HgY2I2 [No. 166] by HSE06 => calculated band gap 0.00 eV
Pd3Se [Cmcm], (110) surface, ending in Pd over Se by r2SCAN => work function 4.86 eV
Zn4Hg2Se4TeS [Cm] by PBEsol => formation energy -0.45 eV per atom
Zn3Pd4MgSr2 [No. 115] by r2SCAN => interband ε2 (0.5 eV) 71, interband ε2 (0.75 eV) 59, interband ε2 (1 eV) 45, interband ε2 (1.25 eV) 26, interband ε2 (1.5 eV) 19, interband ε2 (2 eV) 12
C13H13ClN4O6 [No. 2] by r²SCAN+rVV10 => hole mass (along b) 3.8 m_e, hole mass (at 6° from a) 26 m_e
GaLaO2S [No. 99] by r2SCAN => elastic constant (C11) 180 GPa, elastic constant (C12) 103 GPa, elastic constant (C13) 62.5 GPa, elastic constant (C33) 139 GPa, elastic constant (C44) 39.9 GPa, elastic constant (C66) 92.7 GPa
GeBi4Se7 [No. 164], Pb replacing Bi (site 2 of 2), sublattice concentration 1/12 by HSE06 => calculated widest gap near the Fermi level 0.472 eV, calculated gap between filled and empty levels 0.000 eV
Bi (0001) coating on Ta-terminated ε-Fe2N-structured Ta2N (10−11) by r²SCAN+rVV10 => work of separation 2.72 J/m², work of adhesion (at most twice the metal's surface energy) 0.62 J/m², contact angle 0 degrees, spacing 1.30 Å
Mo7Nb(1 0 1) surface [No. 123], terminated by half a layer of NbMo over 2 Mo by r2SCAN => tensile surface stress averaged over directions 2.4 N/m
CuLi3P3 [No. 12] by r2SCAN => interband ε2 (0.5 eV) 12, interband ε2 (0.75 eV) 4.5, interband ε2 (1 eV) 3.0, interband ε2 (1.25 eV) 3.0, interband ε2 (1.5 eV) 2.9, interband ε2 (2 eV) 4.4
rhombohedral CuLaO3, uniaxial [0001] strain of -2% by PBEsol+DMFT => largest lasting moment of a d shell in the paramagnet 0.114 μB, largest instantaneous moment of a d shell 0.940 μB, mass enhancement of the quasiparticles 1.320
BIT [No. 7], Pb replacing Bi, 2a site (0.45, 0.25, 0.74), most favorable growth conditions for the defect by r²SCAN with HSE06 band edges => formation energy with Fermi level in mid gap 0.06 eV